[PBEsol+DMFT] FeAuZn in P4/nmm: Sommerfeld coefficient = 41.40 mJ/(mol K²)
[PBEsol+DMFT] Ba2Re2Rh2As3P in C2, at 4.5 GPa: Sommerfeld coefficient = 8.29 mJ/(mol K²)
[PBEsol+DMFT] HfCoNiGa (110) surface in F-43m, 8.5 Å film: Sommerfeld coefficient = 11.632 mJ/(mol K²)
[PBEsol+DMFT] RuPt in P4/nmm: Sommerfeld coefficient = 4.724 mJ/(mol K²)